First-principles data

1. La9Rh2Si2P7 (space group I4/mmm): r2SCAN unit-cell volume 1045 Å³, number of formula units Z 2
2. Cr2CClF (space group P2/m): r2SCAN+rVV10 unit-cell volume (10 atoms) 128.2 Å³
3. HfZrAl (space group P63/mmc): vdW-DF unit-cell volume 125.3 Å³, number of atoms in the cell 6
4. ZrNbCN (space group P4/mmm): r2SCAN unit-cell volume (Z = 1) 46.76 Å³
5. Ni2W2S3Se5 (space group P3m1): rev-vdW-DF2 unit-cell volume 224.7 Å³, number of formula units Z 1
6. K7(O2)6Cl (space group R-3): r2SCAN unit-cell volume (hexagonal axes) 1034 Å³, number of atoms in the cell 60, volume per atom 17.24 Å³
7. Hf3NbC2N2 (space group Cmmm): PBEsol unit-cell volume 184.7 Å³, number of atoms in the cell 16
8. ScAlO3 (scandium aluminate) (space group R3c): rigid-ion Morse (force field) unit-cell volume (hexagonal axes, 30 atoms) 301.2 Å³
9. Nb6PdPt (space group Pm-3): MACE-MPA-0 (machine-learned potential) unit-cell volume (8 atoms) 140.4 Å³
10. Fe2Hf3Ta2O13 (space group P1): PBE unit-cell volume (20 atoms) 271.6 Å³, volume per atom 13.58 Å³
11. TiZrTa2Si2 (space group I4mm): r2SCAN unit-cell volume 208.5 Å³, number of formula units Z 2
12. In4SiP (space group P-3m1): PBEsol unit-cell volume (Z = 2) 281.6 Å³, volume per atom 23.47 Å³
13. Pt5Al (space group P4/mmm): PBEsol unit-cell volume 88.31 Å³, number of atoms in the cell 6
14. beta-indium monoselenide (space group P63/mmc): PET-OMat-S+D3(BJ) (machine-learned potential) unit-cell volume (8 atoms) 236.2 Å³
15. AlAs (aluminum arsenide): PBE unit-cell volume 188.5 Å³, number of atoms in the cell 8, volume per atom 23.56 Å³
16. K2ReCl3Br3 (space group R3m): PBE unit-cell volume (hexagonal axes, Z = 3) 833.1 Å³, volume per atom 30.85 Å³
17. BiOF (bismuth oxyfluoride) (space group R-3m): PET-OMat-S (machine-learned potential) unit-cell volume (hexagonal axes, Z = 6) 285.6 Å³
18. Ni2GeSi (space group P21/m): PBEsol unit-cell volume (8 atoms) 99.60 Å³
19. MgCd2ZnO4 (space group P3m1): MACE-MPA-0+D3(BJ) (machine-learned potential) unit-cell volume 113.7 Å³, number of atoms in the cell 8
20. CsSnI3 (cesium tin iodide) (space group P4/mbm): PBE unit-cell volume (Z = 2) 490.0 Å³
21. Na2PdCl5 (space group P-1): r2SCAN+rVV10 unit-cell volume (Z = 2) 375.5 Å³
22. V6CrOsRu4 (space group Immm): PBEsol unit-cell volume (Z = 2) 310.6 Å³
23. BeCu2SiTe4 (space group I-42m): mBEEF unit-cell volume (16 atoms) 395.7 Å³
24. HfZrW2C2N2 (space group C2/m): PBEsol unit-cell volume 355.0 Å³, number of formula units Z 4, volume per atom 11.10 Å³
25. Ge2Sn2S3Te (space group Pmmm): PBE unit-cell volume 195.0 Å³, number of atoms in the cell 8
26. NaPdCrF6 (space group R3): r2SCAN+rVV10 unit-cell volume (hexagonal axes) 356.1 Å³, number of formula units Z 3
27. AlPS4 (aluminum thiophosphate) (space group I-4): PET-OMAD-S (machine-learned potential) unit-cell volume 264.1 Å³, number of atoms in the cell 12
28. Ti4TaC4 (space group I4/m): r2SCAN unit-cell volume (18 atoms) 205.9 Å³
29. Nb2Mo5W (space group Immm): HSE06 unit-cell volume 255.5 Å³, number of formula units Z 2
30. CsYPuI6 (space group P312): r2SCAN+rVV10 unit-cell volume (Z = 1) 448.8 Å³
31. TlGaTe2 (thallium gallium telluride) (space group I4/mcm): optB86b-vdW unit-cell volume 490.4 Å³, number of formula units Z 4
32. perovskite gadolinium scandate: r2SCAN unit-cell volume (20 atoms) 250.0 Å³